crystal & symmetry & functional & result \\
\hline
rutile iron difluoride & P4$_{2}$/mnm, #136 & HSE06 & cell volume V 73.86 Å³; number of atoms in the cell 6; volume per atom 12.31 Å³ \\
NaSn2F5 & P42/nbc & r2SCAN & cell volume V 1101 Å³; number of atoms in the cell 64 \\
SnZr$_{2}$B & R$\bar{3}$m, #166 & r2SCAN+rVV10 & cell volume V (hexagonal axes) 231.1 Å³; number of formula units Z 3; volume per atom 19.26 Å³ \\
BaSb2S4 & Imm2 & r2SCAN+rVV10 & cell volume V (14 atoms) 377.4 Å³ \\
MgLi$_{2}$Si$_{2}$O$_{6}$ & R$\bar{3}$, #148 & PBE & cell volume V (hexagonal axes, 33 atoms) 349.6 Å³; volume per atom 10.60 Å³ \\
Mo$_{11}$Hf$_{6}$PdO$_{48}$ & Cm, #8 & r2SCAN+rVV10 & cell volume V (132 atoms) 1964 Å³ \\
Lu$_{4}$Te$_{2}$SeS & P2/m, #10 & PET-OMAD-S (machine-learned potential) & cell volume V 188.8 Å³; number of formula units Z 1; volume per atom 23.61 Å³ \\
GaV$_{4}$SiN$_{2}$ & P$\bar{6}$m2, #187 & PBEsol & cell volume V (8 atoms) 88.96 Å³ \\
BaMnB2O5 & P21/c & r2SCAN+U & cell volume V 468.4 Å³; number of atoms in the cell 36 \\
ScHgIn$_2$ & P4/mmm, tetragonal & PBEsol & cell volume V (Z = 1) 85.20 Å³ \\
tantalum monophosphide (TaP) & I4$_{1}$md, #109 & PET-OMAD-S (machine-learned potential) & cell volume V (8 atoms) 123.6 Å³ \\
rock-salt lead monotelluride & - & rev-vdW-DF2 & cell volume V (Z = 4) 276.9 Å³ \\